Simulation summary

Calculations on Y2ZnIn in P4/mmm (uniaxially strained by -1.2% along [001]) with LAK yield an atomic volume of 25.6 Å³ per atom.

With r²SCAN, we obtain for the (001) surface of Ti5Si3 in I4/mcm (terminated by half a plane of Si, with 2 Ti beneath) a Δz of surface Si (positive away from the slab center) of -0.23 Å.

With r2SCAN + SOC, we obtain for Na6MoAs4 in P63mc a spin splitting ΔEVB of 0.00 meV and a conduction band spin-splitting energy of 0.00 meV.

Calculations on GdNb2N4 in Cmcm with HSE yield a calculated VBM–CBM gap of 0.00 eV.

With r²SCAN, we obtain for HfNb2Ga4 in I4/mmm a magnitude of e²qQ/h at the Nb site of 71.7 MHz, a position of the highest-frequency peak in the niobium NQR spectrum of 11.9 MHz, an electric field gradient Vzz at Ga of -8.43 ×10²¹ V/m², an asymmetry parameter η of the Ga EFG tensor of 0.28, a magnitude of e²qQ/h at the Ga site of 34.9 MHz and a position of the highest-frequency peak in the gallium NQR spectrum of 17.7 MHz.

With r²SCAN, we obtain for Zn2SiO4 in R-3 an incompressibility of 138 GPa.

With r2SCAN+rVV10, we obtain for C14H24N2NiO15P4 in C2/c (pressure: 1.5 GPa) a maximum local spin moment of 1.679 Bohr magnetons.

Calculations on K replacing Ba in Ba3Al4O9 in P-1 (Wyckoff 2i, at 0.3 0.22 0.46 in direct coordinates) with r2SCAN with HSE06 band edges (remark: further charges may be stable) yield an emission linewidth at 300 K for electron capture by the 0 charge state of 0.67 eV.

With HSE, we obtain for Sr2LaF7 in P3m1 a calculated VBM–CBM gap of 8.59 eV.

With r²SCAN, we obtain for Ca2LaMg9 in R-3m an electric field gradient Vzz at Ca of -0.26 ×10²¹ V/m², an asymmetry parameter η of the Ca EFG tensor of 0.00, a magnitude of e²qQ/h at the Ca site of 0.257 MHz, a position of the highest-frequency peak in the calcium NQR spectrum of 0.055 MHz, an electric field gradient Vzz at La of -1.53 ×10²¹ V/m² and an asymmetry parameter η of the La EFG tensor of 0.00.

With r²SCAN, we obtain for Nb3Al2 in P4/mbm a spectral reflectance R(λ) at 450 nm of 50 %, a spectral reflectance R(λ) at 550 nm of 50 %, a spectral reflectance R(λ) at 633 nm of 50 % and a spectral reflectance R(λ) at 650 nm of 50 %.

Calculations on Ca3Pd2Ag2 in Cmmm with r²SCAN yield an unscreened free-electron (Drude) plasma energy of 5.16 eV, a smallest eigenvalue of the unscreened plasma frequency tensor of 4.60 eV, a lowest volume plasmon energy Ep of 8.93 eV, a Q_LSP (−ε′/ε″) at 633 nm of 0.52, a total solar absorptance of an opaque surface of 38 % and a fraction of daylight transmitted by a 10-nm-thick film of 44 %.

With GGA-PBEsol, we obtain for a (010) film of IrRh2In3 (film thickness ~13 Å, {110}-oriented with respect to the parent cubic axes, Tl in place of the outermost In) an average nearest-neighbor distance of 2.730 Å, a vertical distance between the top and bottom atoms of 11.71 Å and a distance from a substituted site to the nearest host atom in the film of 2.815 Å.

Calculations on KNa3Cu2As2 in Pm with r2SCAN shifted to the HSE06 gap yield a refractive index at 589 nm in a direction 38° from the a axis of 2.76, a 589 nm refractive index for polarization 51° off the c-axis of 3.38 and a b-axis refractive index at 589 nm of 5.36.

With r2SCAN+rVV10, we obtain for a cubic LaRu2 (111)/hexagonal ScB2 (0001) junction an ideal work of separation of 4.78 J m⁻², a shortest nearest-neighbor distance across the interface of 2.26 Å and a contact potential difference Φ(LaRu2) − Φ(ScB2) of -2.87 eV.

Calculations on Cu3IrIn8 in Pm-3m (pressure: 3 GPa) with HISS (remark: doubtful) yield a DOS near EF (about ±0.4 eV) of 0.342 states/eV per atom.